Simulation summary

1. SnFe2 (space group Pnma): r²SCAN tin site moment -0.07 μB
2. NiCa2IO6 (space group P21/c): r²SCAN+U nickel site moment 1.60 μB, iodine site moment -0.08 μB
3. Ta2CoSe6 (space group P-1): r²SCAN+rVV10 cobalt site moment 1.18 μB, tantalum site moment -0.09 μB
4. MnV15 (space group Cmmm): r²SCAN manganese site moment -1.83 μB
5. IrRu4V5 (space group P4/mmm): r²SCAN iridium site moment -0.10 μB
6. UFe5Sn (space group Pnma): r²SCAN uranium site moment -2.43 μB, tin site moment -0.05 μB
7. EuCm3(PO4)4 (space group Cm): r²SCAN europium site moment 5.99 μB
8. USn2F8 (space group C2/m): r²SCAN+rVV10 uranium site moment 1.65 μB
9. CuC10N2H8Br4 (space group P-1): r²SCAN+rVV10 nitrogen site moment 0.05 μB, copper site moment 0.54 μB
10. Ta2NbSe2S4 (space group P3m1): r²SCAN+rVV10 niobium site moment 0.53 μB
11. Fe4MgCu3O12 (space group Im-3): r²SCAN+U copper site moment 0.09 μB
12. Cu2ZrHf (space group P4/mmm): r²SCAN hafnium site moment 0.22 μB, zirconium site moment 0.53 μB, copper site moment 0.09 μB